Calculated properties

| Compound | Space group | Method | Result |
|---|---|---|---|
| tetragonal Mn2PbTe8Y | P4mm, tetragonal | r2SCAN+rVV10 | unit-cell volume 378.6 Å³; number of formula units Z 1 |
| monoclinic AgAl2IO3 | Cm, monoclinic | GGA-PBEsol | unit-cell volume (Z = 2) 218.9 Å³; volume per atom 15.64 Å³ |
| trigonal Al4CaNi2Si3 | P-3m1, trigonal | r²SCAN | unit-cell volume 167.5 Å³; number of formula units Z 1 |
| tetragonal Co4NiPdSc6 | I4/mmm, tetragonal | HSE06 | unit-cell volume (24 atoms) 398.4 Å³ |
| orthorhombic BaBr2 | - | r2SCAN+rVV10 | unit-cell volume 402.8 Å³; number of atoms in the cell 12 |
| hcp Tb | P63/mmc | r2SCANh | unit-cell volume (2 atoms) 66.68 Å³ |
| monoclinic CsLiMgS2 | C2/m, monoclinic | MACE-MPA-0 (machine-learned potential) | unit-cell volume 525.4 Å³; number of atoms in the cell 20; volume per atom 26.27 Å³ |
| tetragonal Cr2FePt9 | P4/mmm, tetragonal | HSE12 | unit-cell volume 178.5 Å³; number of atoms in the cell 12 |
| triclinic CaGeO7SiZr | P1, triclinic | MACE-MPA-0 (machine-learned potential) | unit-cell volume (11 atoms) 148.0 Å³; volume per atom 13.45 Å³ |
| sudburyite (PdSb) | P63/mmc | GGA-PBEsol | unit-cell volume (Z = 2) 80.65 Å³; volume per atom 20.16 Å³ |
| monoclinic Mo2N3Ti2 | C2/m, monoclinic | r²SCAN | unit-cell volume (14 atoms) 150.9 Å³; volume per atom 10.78 Å³ |
| cubic Ba2NbO6Rh | Fm-3m, cubic | AM05 | unit-cell volume (40 atoms) 524.7 Å³ |
| orthorhombic IrSrZn | Imma, orthorhombic | r²SCAN | unit-cell volume (12 atoms) 233.6 Å³; volume per atom 19.46 Å³ |
| orthorhombic BeHgPbSe4 | Aem2, orthorhombic | r²SCAN | unit-cell volume (28 atoms) 763.3 Å³ |
| trigonal As2O3 | P-3m1, trigonal | GGA-PBE | unit-cell volume (Z = 1) 59.54 Å³ |
| CuZnS4 | P21/c | PET-OMat-S (machine-learned potential) | unit-cell volume 206.0 Å³; number of atoms in the cell 12; volume per atom 17.17 Å³ |
| trigonal CGaHfTa | P-3m1, trigonal | GGA-PBEsol | unit-cell volume (8 atoms) 119.2 Å³ |
| orthorhombic AlPd5 | Pnma, orthorhombic | r²SCAN | unit-cell volume (24 atoms) 351.1 Å³; volume per atom 14.63 Å³ |
| orthorhombic GeMn2 | Pnma, orthorhombic | r²SCAN | unit-cell volume 179.9 Å³; number of formula units Z 4; volume per atom 14.99 Å³ |
| full-Heusler AlCo2Fe | - | HISS | unit-cell volume (Z = 4) 193.5 Å³ |
| tetragonal CaO6Ta2 | P4/mmm, tetragonal | GGA-PBEsol | unit-cell volume 120.8 Å³; number of formula units Z 1 |
| cubic CoGaGe | F-43m, cubic | GGA-PBEsol | unit-cell volume 172.9 Å³; number of atoms in the cell 12 |
| rhombohedral BrF6Na | R-3m, rhombohedral | LDA | unit-cell volume (hexagonal axes) 335.8 Å³; number of formula units Z 3 |
| hexagonal Cu6GeSn | P-6m2, hexagonal | r2SCAN-L | unit-cell volume 108.8 Å³; number of atoms in the cell 8 |
| cubic Cr4O8PdZn | F-43m, cubic | PBE+U | unit-cell volume (56 atoms) 632.8 Å³ |
| monoclinic Ag8Au2Ga | C2/m, monoclinic | r²SCAN | unit-cell volume (Z = 2) 378.4 Å³ |
| Cs4SnTe3S | R3m | GGA-PBEsol | unit-cell volume (hexagonal axes, Z = 3) 1230 Å³; volume per atom 45.57 Å³ |
| rhombohedral N2SbTa | R-3m, rhombohedral | r2SCAN+rVV10 | unit-cell volume (hexagonal axes, 12 atoms) 174.5 Å³ |
| rhombohedral FeMn | R-3m, rhombohedral | GGA-PBEsol | unit-cell volume (hexagonal axes) 60.63 Å³; number of formula units Z 3; volume per atom 10.11 Å³ |
| orthorhombic GeLi2Se4Zn | Pmn2_1, orthorhombic | GGA-PBEsol | unit-cell volume (16 atoms) 366.7 Å³ |
| hexagonal Au5Na | P6/mmm, hexagonal | GGA-PBE | unit-cell volume 126.5 Å³; number of formula units Z 1 |
| cubic KSb2 | Fd-3m, cubic | r²SCAN | unit-cell volume (24 atoms) 763.9 Å³ |